Simulation summary

Ti/AlGaN2(000-1) metal-semiconductor junction
functional: r2SCAN with HSE06 band edges
remark: this method failed its lab check
Schottky barrier height for electrons: 0.52 eV
Schottky barrier height for holes: 3.67 eV

SrAg5(10-10) on top of SrGa4O7(100)
functional: r2SCAN+rVV10 with HSE06 band edges
remark: this method failed a lab check: a barrier's change between two metals on one substrate
Schottky barrier height for electrons: 0.99 eV
Schottky barrier height for holes: 3.38 eV

TiC(100) on top of SiC2N4(100)
functional: r2SCAN+rVV10 with HSE06 band edges
remark: this method failed a lab check: a barrier's change between two metals on one substrate
Schottky barrier height for electrons: 3.62 eV
Schottky barrier height for holes: 1.95 eV

TiN(001)/CaWO4(001) (scheelite structure) interface
functional: r2SCAN+rVV10 with HSE06 band edges
Schottky barrier height for electrons: 0.64 eV

monolayer WS2 on Re(10-10)
functional: r2SCAN+rVV10 with HSE06 band edges
remark: this method failed a lab check: a barrier's change between two contacts, against spectra
Schottky barrier height for electrons: 0.73 eV
Schottky barrier height for holes: 1.337 eV

CoSi2/Si(100) metal-semiconductor junction, with segregated N
functional: r2SCAN with HSE06 band edges
remark: this method failed its lab check
Schottky barrier height for electrons: 0.61 eV
Schottky barrier height for holes: 0.51 eV

Ru2Si(001) on top of Th2N2Te(102)
functional: r2SCAN+rVV10 with HSE06 band edges
remark: this method failed a lab check: a barrier's change between two metals on one substrate
Schottky barrier height for electrons: 0.77 eV
Schottky barrier height for holes: 1.27 eV

AuZn(111) on top of DyCl3(010)
functional: r2SCAN+rVV10 with HSE06 band edges
remark: this method failed a lab check: a barrier's change between two metals on one substrate; 4f levels left out
Schottky barrier height for electrons: 0.53 eV
Schottky barrier height for holes: 4.26 eV

Zr3O(0001) on top of MgBr2(0001), coincidence cell 2
functional: r2SCAN+rVV10 with HSE06 band edges
remark: this method failed a lab check: a barrier's change between two metals on one substrate
Schottky barrier height for electrons: 0.673 eV
Schottky barrier height for holes: 4.79 eV

Ag(111) on top of rhombohedral GeTe(11-20)
functional: r2SCAN+rVV10 with HSE06 band edges
remark: this method failed a lab check: a barrier's change between two metals on one substrate
Schottky barrier height for electrons: 0.494 eV

Ca(111) on top of BaSiO3(001)
functional: r2SCAN+rVV10 with HSE06 band edges
remark: this method failed a lab check: a barrier's change between two metals on one substrate
Schottky barrier height for electrons: 1.11 eV
Schottky barrier height for holes: 5.35 eV

Ca5Au3/Ge(111) metal-semiconductor junction
functional: r2SCAN with HSE06 band edges
remark: this method failed its lab check
Schottky barrier height for electrons: 0.48 eV
Schottky barrier height for holes: 0.17 eV